Simulation summary

Crystal  Space group  Method  Result
TiHf<sub>2</sub>Se<sub>6</sub>  C2/m, No. 12  r2SCAN+rVV10  mean atoms-in-molecules (AIM) charge on Hf 2.07 e; mean atoms-in-molecules (AIM) charge on Ti 1.75 e; mean atoms-in-molecules (AIM) charge on Se -0.98 e
Pu<sub>2</sub>NiCsS<sub>4</sub>  Cmcm, No. 63  DFT (r2SCAN)  mean atoms-in-molecules (AIM) charge on Cs 0.79 e; mean atoms-in-molecules (AIM) charge on Ni 0.49 e; mean atoms-in-molecules (AIM) charge on Pu 1.77 e; mean atoms-in-molecules (AIM) charge on S -1.20 e
NbBi<sub>12</sub>O<sub>20</sub>  I23, No. 197  DFT (r2SCAN)  mean atoms-in-molecules (AIM) charge on Bi 1.84 e; mean atoms-in-molecules (AIM) charge on Nb 2.63 e; mean atoms-in-molecules (AIM) charge on O -1.23 e
NpNiRbS<sub>4</sub>  P2<sub>1</sub>/m, No. 11  DFT (r2SCAN)  mean atoms-in-molecules (AIM) charge on Rb 0.84 e; mean atoms-in-molecules (AIM) charge on Ni 0.62 e; mean atoms-in-molecules (AIM) charge on Np 2.02 e; mean atoms-in-molecules (AIM) charge on S -0.87 e